Calculated properties

* Ni5PtMn2 (Cmmm): MACE-MPA-0 (machine-learned potential) unit-cell volume 194.5 Å³, number of atoms in the cell 16